DFT results

Compound  Space group  Functional  Calculated minimum direct band gap (G0W0+SOC) [eV]  Calculated E_g,dir − E_g (G0W0+SOC) [eV]
MgCd3Te4  Amm2, orthorhombic  G₀W₀@r2SCAN (with r2SCAN's spin-orbit coupling added)  1.96  0.00
RbSn3As3  Pnma  G₀W₀@r2SCAN (with r2SCAN's spin-orbit coupling added)  1.29  0.18